Calculated properties

We ran r2SCAN+rVV10 with HSE06 band edges on a H vacancy (VH) in monoclinic C10H8Cl4O6Pb [C2/c] (Wyckoff site 8f, x = 0.23, y = 0.42, z = 0.75, chemical potentials fixed by the decomposition phases) and found that its formation energy with Fermi level at valence band top (charge +1) is -1.26 eV, its formation energy with Fermi level at valence band top (charge 0) is 1.33 eV and its formation energy with Fermi level at valence band top (charge -1) is 4.85 eV.

When monoclinic iron arsenic sulfide [P21/c] (at 1.5 GPa) is calculated with GGA-PBEsol (remark: without LO-TO splitting), the highest zone-center phonon frequency is 477 cm-1.